First-principles data

crystal, symmetry, theory, result
CuMg(SeO3)2, "C2/m, monoclinic", r²SCAN, C44 38.9 GPa; C55 26.5 GPa; C66 22.4 GPa; C15 6.8 GPa; C25 8.4 GPa; C35 16.2 GPa
La-Cu-Al compound La3CuAl, "C2/m, monoclinic", r²SCAN, C44 13.5 GPa; C55 16.9 GPa; C66 25.0 GPa; C15 2.6 GPa; C25 -3.3 GPa; C35 -2.7 GPa
C14H20N6NiS4, "P-1, triclinic", r2SCAN+rVV10, C45 1.4 GPa; C46 1.3 GPa; C56 -0.6 GPa
tantalum trisulfide (TaS3), "P21/m, monoclinic", r2SCAN+rVV10, C46 24.5 GPa
Ca-In compound CaIn, "I4/mmm, tetragonal", r²SCAN, C11 68.5 GPa; C12 18.5 GPa; C13 29.3 GPa; C33 51.0 GPa; C44 30.0 GPa; C66 29.9 GPa
LaScGe2O7, "C2, monoclinic", r²SCAN, C44 56.6 GPa; C55 72.3 GPa; C66 46.4 GPa; C15 -1.5 GPa; C25 39.2 GPa; C35 18.8 GPa
YRhGa2, Cmcm, r²SCAN, C44 52.7 GPa; C55 74.5 GPa; C66 4.2 GPa
Zn-Al compound ZnAl3, "R-3m, rhombohedral", r²SCAN, C11 147 GPa; C12 67.2 GPa; C13 62.2 GPa; C33 149 GPa; C44 35.8 GPa; C14 3.8 GPa
strontium iridium arsenide (SrIr2As2), "I4/mmm, tetragonal", r²SCAN, C11 206 GPa; C12 93.7 GPa; C13 60.5 GPa; C33 108 GPa; C44 8.5 GPa; C66 95.0 GPa
lanthanum indium germanide (La5In2Ge), "Pbam, orthorhombic", r²SCAN, C44 27.9 GPa; C55 27.6 GPa; C66 14.9 GPa
strontium calcium silicide (Sr5Ca3Si4), "Pm, monoclinic", r²SCAN, C44 24.2 GPa; C55 21.7 GPa; C66 30.1 GPa; C15 1.1 GPa; C25 1.0 GPa; C35 -0.6 GPa
Na(H3PO4)(HSO4), P21, r2SCAN+rVV10 and r2SCAN, C11 46.7 GPa; C12 28.0 GPa; C13 19.2 GPa; C22 46.7 GPa; C23 21.9 GPa; C33 38.7 GPa
fluorite-type PtSn2, Fm-3m, r²SCAN, C11 150 GPa; C12 84.1 GPa; C44 25.8 GPa
scandium magnesium oxide (Sc4MgO), "C2/c, monoclinic", r²SCAN, C11 112 GPa; C12 39.7 GPa; C13 41.2 GPa; C22 113 GPa; C23 55.3 GPa; C33 105 GPa
TaP4S5Cl5, "P-1, triclinic", r2SCAN+rVV10, C24 0.9 GPa; C25 -3.1 GPa; C26 1.0 GPa; C34 1.5 GPa; C35 2.5 GPa; C36 0.2 GPa
Y2CuGaGe2, Pmm2, r²SCAN, C11 144 GPa; C12 38.8 GPa; C13 36.3 GPa; C22 203 GPa; C23 73.1 GPa; C33 212 GPa